DFT results

When HfZr2Pt4Sb4 in I-42m (at 300 K) is calculated with r²SCAN, the median heat-carrier MFP is 100 nm, the median vg of heat-carrying phonons is 2.1 km s⁻¹ and the median heat-carrier lifetime is 35 ps.